compound & symmetry & case & method & remark & result \\
\hline
monoclinic Ir$_8$Rh$_2$V & C2/m & - & r2SCAN & - & cell volume per atom 14.0 Å^3/atom \\
monoclinic MnLiRbBr$_4$ & P2$_1$/m & - & r2SCAN+U+rVV10 & - & zz component of the Rb electric-field-gradient tensor in its principal axis system -2.16 ×10²¹ V/m²; EFG asymmetry (Rb) 0.13; abs(C$_Q$) for Rb 6.97 MHz; frequency of the uppermost Rb NQR line 3.49 MHz; zz component of the Li electric-field-gradient tensor in its principal axis system -0.056 ×10²¹ V/m²; EFG asymmetry (Li) 0.63 \\
TmWO4Cl & P-1 & at 300 K & r2SCAN & - & third- to second-order force ratio F$_3$/F$_2$ in percent at classical thermal displacements 14; percent of heat-carrying phonon scattering due to four-phonon processes 13; tunnelling contribution as a percentage of thermal conductivity 10 \\
amorphous Si$_{0.72}$Ca$_{0.17}$Y$_{0.11}$O$_{1.02}$N$_{0.5}$ & - & - & r2SCAN+rVV10 & a learned potential made the glass & optical dielectric constant 3.01; zero-frequency dielectric constant 8.18 \\